Computed values

crystal & space group & system & method & remark & result \\
\hline
Sr0.5Y0.5Si & Cmcm & substitutionally disordered alloy & r²SCAN & - & mixing energy 83.1 meV/atom; interaction parameter 0.665 eV per shared site; density 3.97 g/cm³; volume above Vegard's law -1.0 % \\
MoTaB & I4/mcm & random alloy & r²SCAN & The cell didn't keep the structure that is given, since the atoms of one kind of site moved 0.22 Å together, so its values are those of a distorted form & mixing energy -37.5 meV/atom; interaction parameter -0.225 eV per shared site; density 12.41 g/cm³; volume above Vegard's law -0.1 % \\
Cu2ZnGeTe3.917S0.083 & I-4 & substitutionally disordered alloy & r²SCAN+rVV10 & - & mixing energy 3.4 meV/atom; interaction parameter 0.333 eV per shared site; density 6.00 g/cm³; volume above Vegard's law 0.0 % \\
Ag0.75Cu0.25AlS2 & I-42d & substitutionally disordered alloy & r²SCAN & - & mixing energy 10.5 meV/atom; interaction parameter 0.224 eV per shared site; density 3.81 g/cm³; volume above Vegard's law -0.1 % \\
Ag0.25Mg0.75Te & P6_3mc & substitutionally disordered alloy & r²SCAN+rVV10 & - & mixing energy 51.5 meV/atom; interaction parameter 0.550 eV per shared site; net spin moment 0.01 μB/atom; density 4.38 g/cm³; volume above Vegard's law 1.2 % \\
Zn0.75Cd0.25SnAs2 & I-42d & substitutionally disordered alloy & r²SCAN+rVV10 & - & mixing energy 4.7 meV/atom; interaction parameter 0.101 eV per shared site; density 5.59 g/cm³; volume above Vegard's law 0.0 % \\
Cu2HgSnTe0.4S3.6 & I-42m & random alloy & r²SCAN+rVV10 & - & mixing energy 12.7 meV/atom; interaction parameter 0.281 eV per shared site; density 5.84 g/cm³; volume above Vegard's law -0.1 % \\
Ga0.883Al0.117N & P6_3mc & substitutionally disordered alloy & r²SCAN & - & mixing energy 1.6 meV/atom; interaction parameter 0.031 eV per shared site; density 5.81 g/cm³; volume above Vegard's law 0.0 % \\
Ag0.267Pb0.733Se & Fm-3m & substitutionally disordered alloy & r²SCAN+rVV10 & - & mixing energy 45.8 meV/atom; interaction parameter 0.468 eV per shared site; net spin moment 0.00 μB/atom; density 8.17 g/cm³; volume above Vegard's law 0.1 % \\
GaP0.511Sb0.489 & F-43m & substitutionally disordered alloy & r²SCAN+rVV10 & - & mixing energy 55.5 meV/atom; interaction parameter 0.445 eV per shared site; density 5.05 g/cm³; volume above Vegard's law -0.3 % \\
W0.048Hf0.952Se2 & P-3m1 & substitutionally disordered alloy & r²SCAN+rVV10 & - & mixing energy 11.8 meV/atom; interaction parameter 0.784 eV per shared site; net spin moment 0.03 μB/atom; density 7.44 g/cm³; volume above Vegard's law 0.1 % \\
LaV0.5Ti0.5O3 & Pnma & random alloy & r²SCAN+U & - & mixing energy -13.4 meV/atom; interaction parameter -0.268 eV per shared site; net spin moment 0.00 μB/atom; density 6.32 g/cm³; volume above Vegard's law 0.3 % \\